{"compound": "Cu3In2Ga3P2S6", "space_group": "P-4m2", "system": "(001) surface", "method": "r²SCAN+rVV10", "surface ionization potential [eV]": 5.03}
{"compound": "AgZnScF6(10-12) slab", "space_group": "P-31c, #163", "system": "outermost layer 2 F, subsurface 2 F and ZnSc, from the bulk band edges", "method": "HSE06", "surface ionization potential [eV]": 8.05}
{"compound": "CuWO4 (copper tungstate)", "space_group": "P-1, #2", "system": "(100) facet, outermost layer O, subsurface O, CuW, O, O and O, from the bulk band edges", "method": "r2SCAN", "surface ionization potential [eV]": 7.29}
{"compound": "Ba5TeSe4", "space_group": "Immm", "system": "(105) surface, ending in Ba5TeSe4 over Ba5TeSe4, from the bulk band edges", "method": "HSE06", "surface ionization potential [eV]": 4.77}
{"compound": "Sr3(BO3)2 (strontium orthoborate)", "space_group": "R-3c, #167", "system": "(10-11) facet, outermost layer O, subsurface SrBO, from the bulk band edges", "method": "r2SCAN", "surface ionization potential [eV]": 4.06}
{"compound": "tetragonal YOF", "space_group": "P4/nmm", "system": "(100) surface, ending in half a plane of YOF over YOF, from the bulk band edges", "method": "HSE06", "surface ionization potential [eV]": 6.36}
{"compound": "Cs2CdSnTe4(001) slab", "space_group": "C2/c, #15", "method": "r²SCAN+rVV10", "surface ionization potential [eV]": 4.39}
{"compound": "Ba3Bi2TeO9", "space_group": "P-3c1", "system": "(0001) surface, ending in half a plane of Te over 3 O, from the bulk band edges", "method": "HSE06", "surface ionization potential [eV]": 4.55}